Simulation summary

Within r²SCAN, Nb2Ni3Ga (No. 69) is found to have a formation energy relative to the convex hull of 56 meV per atom, a cohesive energy of the solid of 5.24 eV/atom, a density of states at the Fermi level of 0.56 per eV per atom, an unrenormalised electronic heat capacity coefficient of 7.92 mJ/(mol K²) and a density of 8.95 g/cm³.
Ba2Pt6BAs (No. 166) was studied in r²SCAN, where its formation energy relative to the convex hull equals 70 meV per atom, its cohesive energy of the solid equals 5.41 eV/atom, its density of states at the Fermi level equals 0.43 per eV per atom, its unrenormalised electronic heat capacity coefficient equals 10.2 mJ/(mol K²), its density equals 12.97 g/cm³ and its SOC-corrected formation energy equals -0.650 eV/atom.
Within r²SCAN, Zr3Ru2Rh (No. 123) is found to have a formation energy relative to the convex hull of 26 meV per atom, a cohesive energy of the solid of 6.60 eV/atom, a density of states at the Fermi level of 0.50 per eV per atom, an unrenormalised electronic heat capacity coefficient of 7.02 mJ/(mol K²) and a density of 9.20 g/cm³.
BaCuP (No. 187) was studied in r²SCAN, where its formation energy relative to the convex hull equals 0.0 meV per atom, its cohesive energy of the solid equals 3.99 eV/atom, its density of states at the Fermi level equals 0.08 per eV per atom, its unrenormalised electronic heat capacity coefficient equals 0.54 mJ/(mol K²) and its density equals 5.52 g/cm³.
Within r²SCAN, SmPd2Al3 (No. 191) is found to have a formation energy relative to the convex hull of 0.0 meV per atom, a density of states at the Fermi level of 0.40 per eV per atom, an unrenormalised electronic heat capacity coefficient of 5.64 mJ/(mol K²) and a density of 6.91 g/cm³.
Mg3RhGa (No. 59) was studied in r²SCAN, where its formation energy relative to the convex hull equals 84 meV per atom, its cohesive energy of the solid equals 3.03 eV/atom, its density of states at the Fermi level equals 0.47 per eV per atom, its unrenormalised electronic heat capacity coefficient equals 5.50 mJ/(mol K²) and its density equals 4.46 g/cm³.
Within r²SCAN, Co2Pd2Pt (No. 71) is found to have a formation energy relative to the convex hull of 38 meV per atom, a cohesive energy of the solid of 4.71 eV/atom, a density of states at the Fermi level of 0.67 per eV per atom, an unrenormalised electronic heat capacity coefficient of 7.90 mJ/(mol K²), a density of 12.78 g/cm³ and a SOC-corrected formation energy of -0.038 eV/atom.
Tl3Mn2ScSe6 (No. 12) was studied in r²SCAN, where its formation energy relative to the convex hull equals 31 meV per atom, its cohesive energy of the solid equals 3.57 eV/atom, its density of states at the Fermi level equals 0.38 per eV per atom, its unrenormalised electronic heat capacity coefficient equals 10.8 mJ/(mol K²), its density equals 6.97 g/cm³ and its SOC-corrected formation energy equals -0.877 eV/atom.
TbPdGe (No. 44) was studied in r²SCAN, where its formation energy relative to the convex hull equals 6 meV per atom, its density of states at the Fermi level equals 0.37 per eV per atom, its unrenormalised electronic heat capacity coefficient equals 2.61 mJ/(mol K²) and its density equals 9.59 g/cm³.
SrPd2Al2 (P4/nmm) was studied in r²SCAN, where its formation energy relative to the convex hull equals 14 meV per atom, its cohesive energy of the solid equals 4.21 eV/atom, its density of states at the Fermi level equals 0.49 per eV per atom, its unrenormalised electronic heat capacity coefficient equals 5.80 mJ/(mol K²) and its density equals 5.87 g/cm³.
Within r²SCAN, CaCu6As4 (No. 139) is found to have a formation energy relative to the convex hull of 17 meV per atom, a cohesive energy of the solid of 3.61 eV/atom, a density of states at the Fermi level of 0.30 per eV per atom, an unrenormalised electronic heat capacity coefficient of 7.8 mJ/(mol K²) and a density of 6.70 g/cm³.
Within r²SCAN, Ni12ZnSn3 (P4/mmm) is found to have a formation energy relative to the convex hull of 16 meV per atom, a cohesive energy of the solid of 4.31 eV/atom, a density of states at the Fermi level of 0.64 per eV per atom, an unrenormalised electronic heat capacity coefficient of 24.2 mJ/(mol K²), a density of 9.60 g/cm³ and a SOC-corrected formation energy of -0.117 eV/atom.